First-principles data

We ran r²SCAN on Sr3PbO5 [P-43m] and found that its energy of formation is -2.3 eV per atom. When a-Al-Si-O (cation ratio Al:Si = 74:26) is calculated with r²SCAN (remark: a learned potential made the glass), the calculated gap with tail states is 4.242 eV. We ran r²SCAN on Mn3Co20B6 [#225] and found that its volume is 10 Å³ per atom. We ran PET-OMat-S (machine-learned potential) on NaCaSbCl6 [P312] and found that its bulk modulus is 16 GPa. We ran GGA-PBEsol on orthorhombic copper germanide (under uniaxial strain of +1.6% in the [010] direction) and found that its volume is 12 Å³ per atom. When TlAgHfS3 [#11] is calculated with r²SCAN, the energy above hull is 9 meV/atom, the cohesive energy is 4.43 eV/atom, the density is 6.98 g/cm³ and the formation energy with spin-orbit coupling is -1.033 eV/atom. When CsLiMnTe2 [I-4m2] is calculated with r2SCAN+rVV10, the largest spin moment within a sphere is 4.32 μB. We ran r2SCAN+rVV10 on Li4In11Sb [I4/mmm] and found that its width of the hyperbolic range of photon energy is 0.00 eV, its chroma C* is 1, its lightness L* is 94, its redness a* is 0.00, its yellowness b* is 1 and its least plasma energy over polarisations is 6.39 eV.